monoclinic BeSnF4 (space group P21/m, #11) by r2SCAN+rVV10 → number of electrons in occupied 5s states per Sn atom 1.7, occupied Sn 5s band center relative to the valence band maximum -2.73 eV, number of electrons in occupied 5p states per Sn atom 0.8, occupied Sn 5p band center relative to the valence band maximum -3.72 eV, number of electrons in occupied 2p states per F atom 5.6, occupied F 2p band center relative to the valence band maximum -4.10 eV
monoclinic Sr2Co(PO4)2 (space group P21/c, #14) by r2SCAN+U → number of electrons in occupied 3d states per Co atom 7.2, occupied Co 3d band center relative to the valence band maximum -2.27 eV, number of electrons in occupied 3p states per P atom 1.0, occupied P 3p band center relative to the valence band maximum -5.34 eV, number of electrons in occupied 2p states per O atom 5.1, occupied O 2p band center relative to the valence band maximum -3.10 eV
NaGeSbO5 (space group C2/c) by DFT-r2SCAN → number of electrons in occupied 5p states per Sb atom 1.1, occupied Sb 5p band center relative to the valence band maximum -4.76 eV, number of electrons in occupied 2p states per O atom 5.1, occupied O 2p band center relative to the valence band maximum -2.18 eV
tetragonal La2Rh3SnGe4 (space group P-4m2, #115) by DFT-r2SCAN → number of electrons in occupied 5s states per Sn atom 1.2, Sn 5s-band center vs. EF (occupied states) -8.21 eV, number of electrons in occupied 5p states per Sn atom 2.5, Sn 5p-band center vs. EF (occupied states) -4.08 eV, number of electrons in occupied 4s states per Ge atom 1.3, Ge 4s-band center vs. EF (occupied states) -8.98 eV
LaPdZn11 (space group C2/m) by DFT-r2SCAN → number of electrons in occupied 5d states per La atom 3.3, La 5d-band center vs. EF (occupied states) -2.05 eV, number of electrons in occupied 4f states per La atom 0.2, La 4f-band center vs. EF (occupied states) -1.88 eV, number of electrons in occupied 4d states per Pd atom 9.5, Pd 4d-band center vs. EF (occupied states) -3.48 eV
orthorhombic Y2Pt2Cu (space group Immm, #71) by DFT-r2SCAN → number of electrons in occupied 4d states per Y atom 2.0, Y 4d-band center vs. EF (occupied states) -2.89 eV, number of electrons in occupied 5d states per Pt atom 9.0, Pt 5d-band center vs. EF (occupied states) -3.80 eV, number of electrons in occupied 3d states per Cu atom 9.7, Cu 3d-band center vs. EF (occupied states) -2.76 eV
triclinic C15H10Br2ClHgN3O (space group P-1, #2) by r2SCAN+rVV10 → number of electrons in occupied 3p states per Cl atom 5.1, occupied Cl 3p band center relative to the valence band maximum -3.54 eV
LiBa2GaO4 (space group P21/m) by DFT-r2SCAN → number of electrons in occupied 5p states per Ba atom 5.9, occupied Ba 5p band center relative to the valence band maximum -10.66 eV, number of electrons in occupied 4s states per Ga atom 0.5, occupied Ga 4s band center relative to the valence band maximum -4.73 eV, number of electrons in occupied 4p states per Ga atom 0.8, occupied Ga 4p band center relative to the valence band maximum -2.49 eV
tetragonal BaNiRhGe2 (space group I-4m2, #119) by DFT-r2SCAN → number of electrons in occupied 5p states per Ba atom 6.0, Ba 5p-band center vs. EF (occupied states) -14.04 eV, number of electrons in occupied 3d states per Ni atom 8.9, Ni 3d-band center vs. EF (occupied states) -2.24 eV, number of electrons in occupied 4d states per Rh atom 8.4, Rh 4d-band center vs. EF (occupied states) -3.21 eV
monoclinic Cs4AuH2Cl (space group P2/m, #10) by r2SCAN+rVV10 → number of electrons in occupied 5p states per Cs atom 6.0, occupied Cs 5p band center relative to the valence band maximum -8.20 eV, number of electrons in occupied 5d states per Au atom 9.9, occupied Au 5d band center relative to the valence band maximum -2.04 eV, number of electrons in occupied 1s states per H atom 1.6, occupied H 1s band center relative to the valence band maximum -0.33 eV
monoclinic ordered ScHf0.5Ti0.5N2 (space group P2/m, #10) by DFT-r2SCAN → number of electrons in occupied 2p states per N atom 4.2, N 2p-band center vs. EF (occupied states) -4.82 eV
rhombohedral Rb4NaCe3S8 (space group R-3m, #166) by r2SCAN+rVV10 → number of electrons in occupied 4p states per Rb atom 6.0, Rb 4p-band center vs. EF (occupied states) -11.10 eV, number of electrons in occupied 5d states per Ce atom 2.0, number of electrons in occupied 4f states per Ce atom 1.0, Ce 4f-band center vs. EF (occupied states) -1.23 eV, number of electrons in occupied 3p states per S atom 4.8
monoclinic Ba3Ca2Sb4 (space group C2/m, #12) by r2SCAN+rVV10 → number of electrons in occupied 5p states per Ba atom 6.0, Ba 5p-band center vs. EF (occupied states) -13.58 eV, number of electrons in occupied 5s states per Sb atom 1.8, Sb 5s-band center vs. EF (occupied states) -8.20 eV, number of electrons in occupied 5p states per Sb atom 4.7, Sb 5p-band center vs. EF (occupied states) -1.32 eV
tetragonal W5RhIr4 (space group P4/mmm, #123) by DFT-r2SCAN → number of electrons in occupied 5d states per W atom 4.9, W 5d-band center vs. EF (occupied states) -3.26 eV, number of electrons in occupied 4d states per Rh atom 8.2, Rh 4d-band center vs. EF (occupied states) -3.31 eV, number of electrons in occupied 5d states per Ir atom 7.8, Ir 5d-band center vs. EF (occupied states) -3.76 eV